Simulation summary

DFT-HSE06 gives the (001) AgAu surface (Pmma, #51) (5.0 Å thick layer) (remark: doubtful: it includes the strain energy of another functional's geometry) a γ_surf of 0.79 J m-2.
DFT-r2SCAN gives K2BrClF8 (Immm, #71) a 3p orbital population per K atom (occupied states) of 6.0, a DOS-weighted average of E − E_VBM over occupied K 3p states of -11.13 eV, a 4p orbital population per Br atom (occupied states) of 3.3, a DOS-weighted average of E − E_VBM over occupied Br 4p states of -3.99 eV, a 3p orbital population per Cl atom (occupied states) of 3.4 and a DOS-weighted average of E − E_VBM over occupied Cl 3p states of -5.05 eV.
r2SCAN+rVV10 predicts that Fm-3m Ni(111) on R-3 MgPSe3(0001) has a minimum atom–atom distance between film and substrate of 2.20 angstrom and an interface dipole potential step ΔV of -0.128 eV.
DFT-r2SCAN predicts that MgSiAsP (Cc) has an elastic stiffness constant C11 of 123 GPa, an elastic stiffness constant C12 of 43.9 GPa, an elastic stiffness constant C13 of 60.1 GPa, an elastic stiffness constant C22 of 123 GPa, an elastic stiffness constant C23 of 60.2 GPa and an elastic stiffness constant C33 of 82.3 GPa.
r2SCAN+rVV10 and r2SCAN predicts that In(IO3)2(OH)·H2O (P-1, #2) has a strongest IR peak position of 3074 1/cm, an integrated intensity of the strongest infrared absorption band of 2474 km/mol, an IR intensity summed over all modes of 10525 km/mol and a highest polar longitudinal optical phonon frequency of 3755 1/cm.
DFT-r2SCAN gives Pb2RbF7 (Cmmm, #65) a mean atomic volume of 18.4 Å³ per atom.
HSE06 with r2SCAN's spin-orbit shift gives GaS/PtO2 bilayer a calculated band gap Eg of the bottom layer of 3.43 eV and a calculated band gap Eg of the top layer of 3.30 eV.
DFT-r2SCAN gives ScYO3 (R-3, #148) an average atomic basin volume of yttrium from Bader analysis of 12.7 Å^3, an average atomic basin volume of scandium from Bader analysis of 8.6 Å^3 and an average atomic basin volume of oxygen from Bader analysis of 14.6 Å^3.
DFT-r2SCAN predicts that MgNaCsO2 (C2/c, #15) has a distance to the convex hull of 18 meV/atom, a cohesive energy of the solid of 3.74 eV atom⁻¹ and a theoretical density of 4.21 g cm⁻³.
DFT-r2SCAN gives AuScSnS3 (Cmcm) (at 300 K) a size of cubic forces relative to harmonic forces in per cent for classical thermal motion of 23, a percentage share of four-phonon interactions in the scattering of heat-conducting phonons of 20 and a percent of lattice heat conduction due to interband phonon tunneling of 12.
r2SCAN+D4 gives NbTe2 (R3m, #160) an energy barrier for interlayer sliding of 1.64 meV/Å^2 and an interlayer slip barrier (harder-to-shear interface if there are two) of 1.64 meV/Å^2.
MACE-MPA-0 (machine-learned potential) gives YTiPtPd (F-43m) a softest optical mode frequency at q = 0 (negative if unstable) of 39.85 1/cm.
DFT-HSE06 predicts that SnBiSr2S5 (Cmc21, #36) has a calculated electronic band gap Eg with SOC included of 0.00 eV.
r2SCAN+rVV10 shifted to the HSE06 gap gives Tl2Tm2PaS6 (C2/m) a 589 nm index of refraction with vibration direction nearly normal to (001) of 2.46, a refractive index at 589 nm for light polarized at 8° to a of 2.73 and a refractive index nb at 589 nm of 2.78.
DFT-r2SCAN predicts that Pd3NiFe4 (C2/m, #12) has an avg. Bader charge (Fe) of 0.36 e, an avg. Bader charge (Ni) of -0.01 e and an avg. Bader charge (Pd) of -0.47 e.
DFT-r2SCAN gives Au5MnMg4 (P4/mmm, #123) a calculated electronic band gap Eg with SOC included of 0.00 eV.
r2SCAN+rVV10 predicts that C17H16N2S3 (P-1, #2) has an energy spacing of the two uppermost valence bands of 0.07 eV.
SevenNet-0 (machine-learned potential) predicts that Zn3Ti4 (P6/mmm, #191) has a C44 of 24.52 GPa, a ν_VRH of 0.404, an isotropic aggregate VP of 4.892 km s⁻¹, a polycrystalline shear wave velocity of 1.966 km s⁻¹ and a Debye temperature derived from elastic moduli of 266.7 K.
DFT-r2SCAN gives the (001) surface plane of cuprostibite (Cu2Sb) a γ_surf of 0.49 J m-2.
DFT-HSE06 predicts that TiAg2MgSe4 (I-4, #82) has a C13 of 42.69 GPa, a C33 of 57.12 GPa, a C44 of 14.14 GPa, a ν_VRH of 0.388, an isotropic aggregate VP of 3.659 km s⁻¹ and a polycrystalline shear wave velocity of 1.567 km s⁻¹.
DFT-r2SCAN predicts that ZnCa2 (C2/m, #12) has a shear modulus of 9.2 GPa, an E-modulus of 24.5 GPa, a Poisson's ratio ν of 0.33, a theoretical density of 2.53 g cm⁻³, an inverse volume compressibility of 23.9 GPa and an elastic anisotropy (universal index) of 3.2.
r2SCAN+rVV10 predicts that Hf3Cu2Tl2Se8 (C2/m, #12) has a Vzz at the Tl nucleus of -3.79 ×10²¹ V/m², a thallium electric field gradient (EFG) asymmetry parameter of 0.37, a Vzz at the Cu nucleus of -0.56 ×10²¹ V/m², a copper electric field gradient (EFG) asymmetry parameter of 0.83, an unsigned quadrupole coupling constant (QCC) of Cu of 2.96 MHz and a highest pure quadrupole resonance frequency of copper of 1.64 MHz.
r2SCAN+rVV10 predicts that Sr5P4 (Cmce, #64) has a distance to the convex hull of 0.0 meV/atom, a cohesive energy of the solid of 3.96 eV atom⁻¹ and a theoretical density of 3.77 g cm⁻³.
DFT-PBEsol predicts that Y3ScGeBiS2 (Pm, #6) has a density of states N(E) averaged over approximately EF ± 0.2 eV of 0.319 states/eV per atom.
DFT-r2SCAN gives Ag2Pd6Ge (P-62m, #189) an ωp of 4.94 eV, a √⟨v_F²⟩ of 6.70 ×10⁵ m/s, a product of resistivity and mean free path of 14.0 ×10⁻¹⁶ Ω m², a plasma frequency along the direction where it is lowest of 4.48 eV, a maximum Drude plasma frequency of 5.74 eV and a ρ0λ along the best axis of 9.89 ×10⁻¹⁶ Ω m².
DFT-r2SCAN predicts that Cu3PdY4 (Pmm2, #25) has a ΔEf of -0.41 eV atom⁻¹.
r2SCAN with HSE06 band edges predicts that F on Cl's site in Hg2P3Cl (C2/c) has a ZPL for capture of a valence-band hole (initial charge state -2) of 1.43 eV, an E_rel (h⁺ capture at q = -2) of 0.56 eV, an average phonon energy ⟨ħω⟩ for hole trapping at a defect of charge -2 of 15 meV, a lower bound on the Huang–Rhys factor S for hole capture in charge state -2 of 37.5, a classical barrier ΔEb for non-radiative hole capture in the -2 charge state of 0.34 eV and an emission peak energy for radiative hole capture in charge state -2 of 0.87 eV.
a dielectric-dependent hybrid + spin-orbit coupling predicts that the Sr0.5Pb0.5TiO3/SrZr0.5Sn0.5O3 heterojunction, strained to KTa0.5Nb0.5O3 (001) (remark: this method failed a lab check: barrier for electrons) has a ΔEc (second layer relative to the first layer) of 2.541 eV.
DFT-r2SCAN predicts that SnAl3Hf12 (P4/mmm, #123) has a spectral width of the hyperbolic regime of 0.00 eV and a ⟨ε2^inter⟩ (800–2500 nm) of 50.
DFT-PBEsol predicts that Al2GaIn3P6 (Cm, #8) has a ΔEf of -0.35 eV atom⁻¹.
DFT-r2SCAN gives Ti2RhPd (P4/mmm) an incompressibility of 181 GPa.
DFT-r2SCAN predicts that Pd4FeMn (Cmmm, #65) has a ΔEf of -0.27 eV atom⁻¹.